N-Nb2O5 by DFT-r2SCAN -> volume of the conventional unit cell (112 atoms) 1584 Å³
TiNbAlC (titanium niobium aluminum carbide) in P-3m1 by optB86b-vdW -> unit cell volume (Z = 2) 114.0 Å³